First-principles data

TiVO₄ [P2₁/c] | r²SCAN+U shifted to the HSE06 gap | calculated absorption onset energy minus bandgap 0.03 eV | threshold energy for direct absorption of 10 per micrometer 2.67 eV | α_direct at λ = 589 nm 0.00 per μm | ideal solar cell efficiency for a 0.5 μm thick absorber with direct absorption only 14.3 %
LiY₅Mo₂O₁₂ [Cm] | r²SCAN+U shifted to the HSE06 gap | calculated absorption onset energy minus bandgap 0.17 eV | threshold energy for direct absorption of 10 per micrometer 3.75 eV | α_direct at λ = 589 nm 0.40 per μm | ideal solar cell efficiency for a 0.5 μm thick absorber with direct absorption only 10.4 %
SrTaO2N [Pmc21] | r²SCAN shifted to the HSE06 gap | calculated absorption onset energy minus bandgap 0.42 eV | threshold energy for direct absorption of 10 per micrometer 3.81 eV | α_direct at λ = 589 nm 0.00 per μm | ideal solar cell efficiency for a 0.5 μm thick absorber with direct absorption only 9.0 %
Ca₂MnN₃ [Cmce] | r²SCAN shifted to the HSE06 gap | calculated absorption onset energy minus bandgap 0.04 eV | threshold energy for direct absorption of 10 per micrometer 2.19 eV | α_direct at λ = 589 nm 8.6 per μm | ideal solar cell efficiency for a 0.5 μm thick absorber with direct absorption only 25.4 %
Cs₃NaNp₂Te₆ [C2/m] | r²SCAN+rVV10 shifted to the HSE06 gap | calculated absorption onset energy minus bandgap 0.05 eV | threshold energy for direct absorption of 10 per micrometer 2.06 eV | α_direct at λ = 589 nm 12 per μm | ideal solar cell efficiency for a 0.5 μm thick absorber with direct absorption only 27.7 %
Li₅CrI₈ [Cmmm] | r²SCAN+U+rVV10 shifted to the HSE06 gap | calculated absorption onset energy minus bandgap 0.19 eV | threshold energy for direct absorption of 10 per micrometer 2.37 eV | α_direct at λ = 589 nm 0.00 per μm | ideal solar cell efficiency for a 0.5 μm thick absorber with direct absorption only 15.9 %
TlPd(SO₄)₂ [P1̄] | r²SCAN shifted to the HSE06 gap | calculated absorption onset energy minus bandgap 0.10 eV | threshold energy for direct absorption of 10 per micrometer 2.98 eV | α_direct at λ = 589 nm 0.00 per μm | ideal solar cell efficiency for a 0.5 μm thick absorber with direct absorption only 11.2 %
Tl₃PaS₄ [Cmmm] | r²SCAN+rVV10 shifted to the HSE06 gap | calculated absorption onset energy minus bandgap 0.95 eV | threshold energy for direct absorption of 10 per micrometer 2.77 eV | α_direct at λ = 589 nm 2.1 per μm | ideal solar cell efficiency for a 0.5 μm thick absorber with direct absorption only 11.9 %
Sr5GeSb2 [Pnma] | r²SCAN+rVV10 shifted to the HSE06 gap | calculated absorption onset energy minus bandgap 0.20 eV | threshold energy for direct absorption of 10 per micrometer 1.49 eV | α_direct at λ = 589 nm 27 per μm | ideal solar cell efficiency for a 0.5 μm thick absorber with direct absorption only 24.7 %
Rb₂NpNb₃O₁₂ [R3̄m] | r²SCAN shifted to the HSE06 gap + spin-orbit coupling | calculated absorption onset energy minus bandgap 0.26 eV | threshold energy for direct absorption of 10 per micrometer 3.87 eV | α_direct at λ = 589 nm 0.00 per μm | ideal solar cell efficiency for a 0.5 μm thick absorber with direct absorption only 9.1 %
Rb₂Pr₂PaSe₆ [C2/m] | r²SCAN+rVV10 shifted to the HSE06 gap (remark: 4f levels left out) | calculated absorption onset energy minus bandgap 0.06 eV | threshold energy for direct absorption of 10 per micrometer 4.24 eV | α_direct at λ = 589 nm 1.4 per μm | ideal solar cell efficiency for a 0.5 μm thick absorber with direct absorption only 15.8 %
BiGaTe [Cm] | r²SCAN+rVV10 shifted to the HSE06 gap | calculated absorption onset energy minus bandgap 0.30 eV | threshold energy for direct absorption of 10 per micrometer 1.34 eV | α_direct at λ = 589 nm 48 per μm | ideal solar cell efficiency for a 0.5 μm thick absorber with direct absorption only 15.2 %
Tl₃Mn₂PaSe₆ [C2/m] | r²SCAN+rVV10 shifted to the HSE06 gap | calculated absorption onset energy minus bandgap 0.23 eV | threshold energy for direct absorption of 10 per micrometer 2.15 eV | α_direct at λ = 589 nm 9.7 per μm | ideal solar cell efficiency for a 0.5 μm thick absorber with direct absorption only 21.2 %
SrCaZnSb₂ [Cmc2₁] | r²SCAN+rVV10 shifted to the HSE06 gap | calculated absorption onset energy minus bandgap 0.36 eV | threshold energy for direct absorption of 10 per micrometer 2.25 eV | α_direct at λ = 589 nm 5.6 per μm | ideal solar cell efficiency for a 0.5 μm thick absorber with direct absorption only 13.0 %
K₂HfSnS₄ [P2/m] | r²SCAN+rVV10 shifted to the HSE06 gap | calculated absorption onset energy minus bandgap 1.11 eV | threshold energy for direct absorption of 10 per micrometer 2.26 eV | α_direct at λ = 589 nm 3.2 per μm | ideal solar cell efficiency for a 0.5 μm thick absorber with direct absorption only 7.5 %
Ra2CeAg5S6 [C2/m] | r²SCAN shifted to the HSE06 gap | calculated absorption onset energy minus bandgap 0.95 eV | threshold energy for direct absorption of 10 per micrometer 3.97 eV | α_direct at λ = 589 nm 0.00 per μm | ideal solar cell efficiency for a 0.5 μm thick absorber with direct absorption only 3.1 %
Cs₂KInAs₂ [Ibam] | r²SCAN+rVV10 shifted to the HSE06 gap | calculated absorption onset energy minus bandgap 0.28 eV | threshold energy for direct absorption of 10 per micrometer 2.34 eV | α_direct at λ = 589 nm 5.5 per μm | ideal solar cell efficiency for a 0.5 μm thick absorber with direct absorption only 23.7 %
Eu3P3N7 [P2/c] | r²SCAN shifted to the HSE06 gap | calculated absorption onset energy minus bandgap 0.16 eV | threshold energy for direct absorption of 10 per micrometer 2.50 eV | α_direct at λ = 589 nm 0.00 per μm | ideal solar cell efficiency for a 0.5 μm thick absorber with direct absorption only 13.4 %
InCrI₆ [C2] | r²SCAN+U+rVV10 shifted to the HSE06 gap | calculated absorption onset energy minus bandgap 0.12 eV | threshold energy for direct absorption of 10 per micrometer 2.34 eV | α_direct at λ = 589 nm 0.00 per μm | ideal solar cell efficiency for a 0.5 μm thick absorber with direct absorption only 17.5 %
C15H13N3O5 [P-1] | r²SCAN+rVV10 shifted to the HSE06 gap | calculated absorption onset energy minus bandgap 0.02 eV | threshold energy for direct absorption of 10 per micrometer 2.77 eV | α_direct at λ = 589 nm 0.00 per μm | ideal solar cell efficiency for a 0.5 μm thick absorber with direct absorption only 8.9 %
Li₇Ni₅O₁₂ [C2] | r²SCAN+U shifted to the HSE06 gap | calculated absorption onset energy minus bandgap 0.01 eV | threshold energy for direct absorption of 10 per micrometer 2.00 eV | α_direct at λ = 589 nm 2.1 per μm | ideal solar cell efficiency for a 0.5 μm thick absorber with direct absorption only 21.5 %
ReGaSi [P4/nmm] | r²SCAN shifted to the HSE06 gap + spin-orbit coupling | calculated absorption onset energy minus bandgap 0.44 eV | threshold energy for direct absorption of 10 per micrometer 2.07 eV | α_direct at λ = 589 nm 10 per μm | ideal solar cell efficiency for a 0.5 μm thick absorber with direct absorption only 15.3 %
CsLu₅Se₈ [C2/m] | r²SCAN+rVV10 shifted to the HSE06 gap | calculated absorption onset energy minus bandgap 0.43 eV | threshold energy for direct absorption of 10 per micrometer 3.45 eV | α_direct at λ = 589 nm 0.00 per μm | ideal solar cell efficiency for a 0.5 μm thick absorber with direct absorption only 5.7 %
AgTi₄(PO₄)₆ [P1̄] | r²SCAN shifted to the HSE06 gap | calculated absorption onset energy minus bandgap 0.16 eV | threshold energy for direct absorption of 10 per micrometer 1.51 eV | α_direct at λ = 589 nm 9.8 per μm | ideal solar cell efficiency for a 0.5 μm thick absorber with direct absorption only 28.3 %
ordered Hg₀.₅Cd₀.₅Se [Pmn2₁] | r²SCAN+rVV10 shifted to the HSE06 gap | calculated absorption onset energy minus bandgap 0.05 eV | threshold energy for direct absorption of 10 per micrometer 2.18 eV | α_direct at λ = 589 nm 9.5 per μm | ideal solar cell efficiency for a 0.5 μm thick absorber with direct absorption only 20.3 %
Cs₃Y₃ZrSe₈ [R3̄m] | r²SCAN+rVV10 shifted to the HSE06 gap | calculated absorption onset energy minus bandgap 0.28 eV | threshold energy for direct absorption of 10 per micrometer 3.05 eV | α_direct at λ = 589 nm 0.00 per μm | ideal solar cell efficiency for a 0.5 μm thick absorber with direct absorption only 12.1 %
ZrSe₂IBr [P1̄] | r²SCAN+rVV10 shifted to the HSE06 gap | calculated absorption onset energy minus bandgap 0.14 eV | threshold energy for direct absorption of 10 per micrometer 3.01 eV | α_direct at λ = 589 nm 1.6 per μm | ideal solar cell efficiency for a 0.5 μm thick absorber with direct absorption only 19.6 %
Ba₂Sb₃ [P2₁/c] | r²SCAN+rVV10 shifted to the HSE06 gap | calculated absorption onset energy minus bandgap 0.22 eV | threshold energy for direct absorption of 10 per micrometer 1.08 eV | α_direct at λ = 589 nm 38 per μm | ideal solar cell efficiency for a 0.5 μm thick absorber with direct absorption only 20.1 %
Sr₃LaCr₂Mo₂O₁₂ [Pm] | r²SCAN+U shifted to the HSE06 gap | calculated absorption onset energy minus bandgap 0.55 eV | threshold energy for direct absorption of 10 per micrometer 1.37 eV | α_direct at λ = 589 nm 1.1 per μm | ideal solar cell efficiency for a 0.5 μm thick absorber with direct absorption only 11.3 %
CeMn₂UO₈ [I4̄] | r²SCAN+U shifted to the HSE06 gap | calculated absorption onset energy minus bandgap 0.02 eV | threshold energy for direct absorption of 10 per micrometer 2.13 eV | α_direct at λ = 589 nm 8.7 per μm | ideal solar cell efficiency for a 0.5 μm thick absorber with direct absorption only 25.4 %
TmSc₂In₃Se₆ [C2/m] | r²SCAN+rVV10 shifted to the HSE06 gap (remark: 4f levels left out) | calculated absorption onset energy minus bandgap 1.11 eV | threshold energy for direct absorption of 10 per micrometer 2.29 eV | α_direct at λ = 589 nm 5.6 per μm | ideal solar cell efficiency for a 0.5 μm thick absorber with direct absorption only 7.7 %
In2SnI2Cl2 [Immm] | r²SCAN+rVV10 shifted to the HSE06 gap | calculated absorption onset energy minus bandgap 0.11 eV | threshold energy for direct absorption of 10 per micrometer 2.84 eV | α_direct at λ = 589 nm 5.1 per μm | ideal solar cell efficiency for a 0.5 μm thick absorber with direct absorption only 21.2 %